First-principles data

crystal; symmetry; method; elastic stiffness constant C24 [GPa]; elastic stiffness constant C25 [GPa]; elastic stiffness constant C26 [GPa]; elastic stiffness constant C34 [GPa]; elastic stiffness constant C35 [GPa]; elastic stiffness constant C36 [GPa]
C22H26CdN8O6; P-1, no. 2; r2SCAN+rVV10; 0.4; -2.6; 1.8; 6.2; 3.4; -2.7